First-principles data

r2SCAN+rVV10 gives monoclinic Y6CuTe5 [C2/m] a V/N of 28.4 Å3/atom.